When Pd2Cu3Au (space group P4/mmm) is calculated with r2SCAN meta-GGA (remark: elastically unstable), the single-crystal elastic constant C11 is 171 GPa, the single-crystal elastic constant C12 is 174 GPa, the single-crystal elastic constant C13 is 157 GPa, the single-crystal elastic constant C33 is 204 GPa, the single-crystal elastic constant C44 is 94.4 GPa and the single-crystal elastic constant C66 is 102 GPa.
When Pd₂Cu₂As (space group C2/c, #15) is calculated with r2SCAN meta-GGA, the size of the As NMR quadrupolar coupling CQ is 42.5 MHz and the highest As NQR frequency is 22.1 MHz.
When BaPt₃Ge₃ (space group Pm-3n, #223) is calculated with r2SCAN meta-GGA, the 5p orbital population per Ba atom (occupied states) is 6.0, the Ba 5p-band center vs. EF (occupied states) is -13.92 eV, the 5d orbital population per Pt atom (occupied states) is 9.0, the Pt 5d-band center vs. EF (occupied states) is -3.80 eV, the 4s orbital population per Ge atom (occupied states) is 1.6 and the Ge 4s-band center vs. EF (occupied states) is -9.09 eV.
We ran r2SCAN+rVV10 on Fr₄TiSe₄ (space group I-42m, #121) and found that its principal EFG component Vzz at the Fr site is 11.9 ×10²¹ V/m², its Fr quadrupolar asymmetry parameter ηQ is 0.57, its principal EFG component Vzz at the Ti site is -0.155 ×10²¹ V/m², its Ti quadrupolar asymmetry parameter ηQ is 0.00, its size of the Ti NMR quadrupolar coupling CQ is 0.924 MHz and its highest Ti NQR frequency is 0.198 MHz.
When KInTe₂ (space group I4/mcm, #140) is calculated with r2SCANh, the magnetic moment per atom is 0.00 μB per atom.
When LaNbSn (space group P4/nmm, #129) is calculated with r2SCAN meta-GGA, the avg. Im ε_inter for λ from 800 to 2500 nm is 18.
When LaNiRhGaSn (space group P4/nmm) is calculated with r2SCAN meta-GGA, the formation energy from the elements is -0.69 eV atom⁻¹.
We ran r2SCAN with HSE06's shift on amorphous Zr64Pb36 oxide (remark: a learned potential made the glass) and found that its n(633 nm) is 2.262.
We ran r2SCAN+rVV10 on FrCuNpSe₃ (space group Cmcm, #63) and found that its conduction-band effective mass is 4.00 m_e.
We ran PET-OMat-S (machine-learned potential) on the (110) facet of Hf₅MoFe₄ (space group P4/mmm, #123) (thickness t = 4.4 Å) and found that its surface energy σ is 1.92 J m⁻².
When Bi₂NiMnO₆ (space group C2/c, #15) is calculated with r2SCAN+U, the MFP above which phonons contribute half of κL at room temperature from the Boltzmann transport equation with r²SCAN+U is 22.3 nm and the relative weight of four-phonon processes in the scattering of heat-conducting phonons at room temperature (r2SCAN+U Boltzmann transport) is 14.7 %.
When ordered Ge₀.₅Sn₀.₅NbC (space group I-4m2, #119) is calculated with PET-MAD-S 1.6 (machine-learned potential) (remark: doubtful: it relaxed to a cell whose proportions differ from the given one's by over 8%), the frequency of the lowest Γ-point optical mode (negative values denote imaginary frequencies) is -33.32 cm-1.